amorphous B80Si11N9 at 1.850 g/cm³ / r2SCAN+rVV10 (remark: a learned potential made the glass) / Cahill-Pohl minimum thermal conductivity at room temperature 1.6 W m⁻¹ K⁻¹ / Cahill-Pohl lower limit to the thermal conductivity at high T 2.3 W m⁻¹ K⁻¹ / longitudinal acoustic velocity 9.58 km/s / transverse sound velocity 5.88 km/s
Zn₂AsN₃ (space group Cmc2₁) / DFT-r2SCAN / static relative permittivity 10.8
Ni₂Mn₂SbTe (space group F4̄3m) / DFT-r2SCAN / modulus of rigidity (G) 53 GPa / Young's modulus 136 GPa
Al2B2N3As (space group Cm), (010) surface, 4.0 Å film / DFT-HSE06 (remark: doubtful: a label or description may not fit the structure that was computed) / surface EA 3.22 eV
NaLiAg2HfS4 (space group P-42m), -2% biaxial strain in the (001) plane / DFT-PBEsol / computed smallest direct gap 2.420 eV
CaSr (space group Pmmn) / DFT-r2SCAN / cohesive energy of the solid 1.92 eV/atom / density 2.14 g/cm^3
film of Mg (101̄1) on AgScSe₂ (101̄2) / r2SCAN+rVV10 (remark: this method failed a lab check: work of separation) / work of separation 1.04 J m-2
CdSn₀.₆₃₃Si₀.₃₆₇P₂ (space group I4̄2d), chemically disordered alloy / r2SCAN+rVV10 / V/N 23.6 Å^3/atom
Fe₃Mg₂Ge (space group P6₃/mmc) / DFT-r2SCAN / computed E_g 0.00 eV
Sr3Ga2As4 (space group C2/m), on the lattice of Sr3In2As4 / AM05 / computed E_g 0.00 eV
6H-perovskite Ir₂BiBa₃O₉ / DFT-HSE06 / computed minimum vertical gap between the valence and conduction bands 0.90 eV
MoSi2-type Al₂Os / r2SCAN+SOC (remark: The undoped crystal's own electrons and holes change the coefficient by 10 μV/K or more up to 10¹⁸ per cm³ at 600 K and up to 10¹⁹ at 900 K, and the second set's often at heavier doping and lower temperature too. Those values hang on the gap, and on giving electrons and holes the same relaxation time. HSE06 gives these bands a gap of 1.05 eV) / intrinsic carrier concentration n_i at room temperature 1.2e+15 per cm³ / intrinsic carrier concentration n_i at T = 600 K 5.8e+17 per cm³ / intrinsic carrier concentration n_i at T = 900 K 6.5e+18 per cm³